Simulation summary

| compound | symmetry | theory | result |
|---|---|---|---|
| orthorhombic PoTeSe | P2$_1$2$_1$2$_1$ | rev-vdW-DF2 | unit cell volume (12 atoms) 416.0 Å³ |
| cubic PuNi$_3$ | Pm$\bar{3}$m | r2SCAN-L | unit cell volume (4 atoms) 57.04 Å³ |
| Al6AsSb5 | P3m1 | DFT-r2SCAN | conventional cell volume 340.9 Å³; number of atoms in the cell 12 |
| tetragonal Ba$_2$MgF$_6$ | I4/mmm | DFT-PBEsol | unit cell volume (Z = 2) 263.0 Å³; volume per atom 14.61 Å³ |
| cubic LiGa$_2$Ge | Fm$\bar{3}$m | PET-MAD-S 1.6 (machine-learned potential) | cell volume (Z = 4) 282.0 Å³ |
| orthorhombic RhPtSi | Pnma | DFT-r2SCAN | cell volume V (Z = 4) 166.6 Å³ |
| monoclinic SnGeO$_4$ | P2$_1$/c | revPBE | unit cell volume 139.6 Å³; number of formula units Z 2 |
| Ga2O3 | P63/mmc | DFT-r2SCAN | cell volume 102.6 Å³; number of formula units Z 2 |
| trigonal Ti$_3$MoCu$_2$ | P$\bar{3}$m1 | EAM (force field) | unit-cell volume (Z = 1) 93.98 Å³ |
| orthorhombic ordered Cs$_{0.5}$K$_{0.5}$PbBr$_3$ | Amm2 | DFT-r2SCAN | volume of the conventional unit cell 736.9 Å³; number of atoms in the cell 20 |
| monoclinic ordered Sn$_{0.75}$Si$_{0.25}$SSe | P2/m | rev-vdW-DF2 | conventional cell volume (12 atoms) 284.9 Å³; volume per atom 23.74 Å³ |
| orthorhombic WTi$_3$CN | Amm2 | SOGGA | cell volume 146.7 Å³; number of atoms in the cell 12 |
| Zr2Ti3ZnSb3 | P63/mcm | DFT-PBE | unit cell volume (18 atoms) 348.8 Å³; volume per atom 19.38 Å³ |
| tetragonal Ir$_2$ZnSi | P4/mmm | rev-vdW-DF2 | cell volume V (4 atoms) 54.30 Å³ |
| tetragonal Lu$_3$O$_4$Br | P4/mmm | DFT-PBEsol | unit-cell volume (8 atoms) 127.2 Å³ |
| Y3CuSe6 | P-1 | N12 | volume of the conventional unit cell (Z = 1) 242.5 Å³; volume per atom 24.25 Å³ |